Within r²SCAN+D3(BJ), P3S3O2 in I4/mmm is found to have a cell volume V (32 atoms) of 453.9 Å³.

Within BLYP, TiZrPb2O6 in P4mm (remark: doubtful: it relaxed to a cell whose proportions differ from the given one's by over 8%) is found to have a conventional cell volume of 154.9 Å³ and a number of atoms in the cell of 10.

Within DFT (r2SCAN), Ni5O6 in C2/m is found to have a unit cell volume (Z = 2) of 208.3 Å³ and a volume per atom of 9.470 Å³.

Within DFT (r2SCAN), Ba2Tl2O5 in Pnma is found to have a volume of the unit cell (Z = 4) of 661.3 Å³ and a volume per atom of 18.37 Å³.